Simulation summary

r2SCAN run on AgAlF₅ (space group Immm) finished: energy above the ground-state hull = 61 meV per atom, atomization energy per atom = 4.27 eV/atom, calculated density = 4.24 g cm⁻³
PBEsol run on Nb4VRu (space group P4/mmm) finished: electronic DOS in a window of about ±0.2 eV centered on the Fermi energy = 0.890 states/eV per atom, Hill shear modulus = 53.00 GPa, VRH Young's modulus = 146.6 GPa, c11 = 298.2 GPa, c12 = 181.1 GPa, c13 = 151.5 GPa
r2SCAN+rVV10 with HSE06 band edges run on F-43m ZnS(110) on I-42d CuBS2(101) finished: barrier height for holes going from ZnS to CuBS₂ = -0.955 eV, barrier height for electrons going from CuBS₂ to ZnS = -0.288 eV
r2SCAN run on MgMoO4·H2O (space group P-1) finished: Mg-projected mean phonon frequency = 310 cm^-1, Mo-projected mean phonon frequency = 299 cm^-1, O-projected mean phonon frequency = 434 cm^-1, H-projected mean phonon frequency = 1660 cm^-1
r2SCAN run on Ir₄CuB₃ (space group Pmmm) finished: elastic stiffness C11 = 582 GPa, elastic stiffness C12 = 166 GPa, elastic stiffness C13 = 183 GPa, elastic stiffness C22 = 522 GPa, elastic stiffness C23 = 197 GPa, elastic stiffness C33 = 375 GPa
r2SCAN+U run on Ba₃NiTa₂O₉ (space group P3̄m1) finished: magnetic moment per atom = 0.00 μ_B/atom
HSE06 run on HfZrCo₄ (space group F4̄3m) finished: electronic DOS in a window of about ±0.2 eV centered on the Fermi energy = 0.760 states/eV per atom
HSE06 run on LiBe2BO4 (space group Pc) finished: theoretical band gap = 9.29 eV
r2SCAN run on AcGeSbO₆ (space group P3̄1c) finished: average Bader volume of Ac = 22.6 Å^3, average Bader volume of Ge = 6.2 Å^3, average Bader volume of Sb = 9.0 Å^3, average Bader volume of O = 14.5 Å^3
PBEsol run on Ga₄AlAs₄N (space group P1) finished: formation energy = -0.34 eV/atom
PBEsol run on Ti₂WC₂ (space group R3m) finished: theoretical band gap = 0.00 eV
r2SCAN run on NbRuP (space group Pnma) finished: plasma frequency = 1.94 eV, RMS Fermi velocity = 3.07 ×10⁵ m/s, ρλ = 41.5 ×10⁻¹⁶ Ω m², lowest Drude plasma frequency = 1.51 eV, largest principal plasma frequency = 2.13 eV, ρλ product along the best axis = 32.4 ×10⁻¹⁶ Ω m²
r2SCAN run on SrB₂S₄ (space group R3̄) finished: formation energy = -1.09 eV/atom
r2SCAN run on Rh₂CoAl (space group Fm3̄m) finished: atomization energy per atom = 5.34 eV/atom, calculated density = 9.32 g cm⁻³
HSE06 run on Mo₄S₅Se₂Te, isolated sheet finished: unit-cell parameter a = 3.228 Å, b-axis lattice constant = 11.13 Å, geometric thickness (center to center of the outermost atoms) = 3.654 Å
r2SCAN run on TaV₂Ga₂ (space group C2/m) finished: Ga 4p electron count per atom (filled states) = 2.4, DOS-weighted average of E − EF over occupied Ga 4p states = -3.22 eV
HSE06 run on Sr₂CuCl₆ (space group P2₁/c) finished: largest unsigned sphere-projected magnetic moment among copper sites = 0.67 μB
r2SCAN run on ErVB4 (space group Pbam) finished: DOS(EF) = 0.16 per eV per atom
r2SCAN run on Ca₄Pd₂PtAg (space group R3̄m) finished: ε2^inter(0.5 eV) = 26, ε2^inter(0.75 eV) = 29, ε2^inter(1 eV) = 40, ε2^inter(1.25 eV) = 37, ε2^inter(1.5 eV) = 26, ε2^inter(2 eV) = 8.6
r2SCAN+rVV10 run on Ba2IrZnN (space group P4/mmm) finished: Ba 5p electron count per atom (filled states) = 6.0, DOS-weighted average of E − EF over occupied Ba 5p states = -13.72 eV, Ir 5d electron count per atom (filled states) = 7.7, DOS-weighted average of E − EF over occupied Ir 5d states = -2.86 eV, Zn 3d electron count per atom (filled states) = 10, DOS-weighted average of E − EF over occupied Zn 3d states = -7.61 eV
HSE06 run on TiTaNi₂Si₂(010) surface (space group Amm2), film thickness 3.9 Å finished: theoretical band gap = 0.00 eV
HSE06 run on GeO₂ (space group P4₂/mnm), migration of the nitrogen interstitial, rutile, -1 charge state finished: 3D migration barrier = 2.31 eV
r2SCAN+rVV10 run on Li₃P(101̄0)/GeS(100), lattice match 2 finished: work of separation = 0.563 J/m^2, closest atomic contact across the interface = 2.30 Å, potential step due to the interface dipole = -1.80 eV
r2SCAN run on LaCu₄ (space group I4̄m2) finished: shear elastic modulus = 30 GPa, elastic modulus (E) = 82 GPa
HSE06 with spin–orbit coupling run on Pt₂SeS (space group P4̄m2), conduction-band electrons finished: thermopower at 900 K for a doping level of 1e+18 cm⁻³ = -688 μV K⁻¹, thermopower at 900 K for a doping level of 1e+19 cm⁻³ = -492 μV K⁻¹, thermopower at 900 K for a doping level of 1e+20 cm⁻³ = -296 μV K⁻¹, thermopower at 900 K for a doping level of 1e+21 cm⁻³ = -124 μV K⁻¹
r2SCAN+rVV10 with HSE06 band edges run on Ca₃In₂As₄ (space group Pnnm), In(Ca), 2a (0, 0, 0), allowed μi giving the lowest defect ΔHf finished: formation energy in the +1 charge state with the Fermi level at the valence band maximum = 0.66 eV, formation energy in the -1 charge state with the Fermi level at the valence band maximum = 1.94 eV
r2SCAN run on IrPdCuGa (space group F4̄3m) finished: bulk modulus = 215 GPa
r2SCAN+rVV10 run on C₁₆H₂₀BrN (space group P2₁) finished: volume per atom = 8.9 A^3/atom
r2SCAN run on CrGa₂Sb₂(010) surface (space group Ibam), film thickness 17.5 Å finished: theoretical band gap = 0.00 eV
r2SCAN run on CuNi₄S₈ (space group F4̄3m) finished: position of the reflectivity dip = 490 nm, reflectance at the dip = 43 %
r2SCAN+rVV10 run on Hf(0001)/KTaO₃(110) (cubic perovskite type) (remark: this method failed its lab check) finished: work of separation = 2.29 J/m^2, W_adh (upper limit 2 × metal surface energy) = 2.29 J/m^2, angle of contact = 87 deg
r2SCAN run on Y3MnAl3Ga2 (space group P-62m) finished: magnetic moment per atom = 0.32 μ_B/atom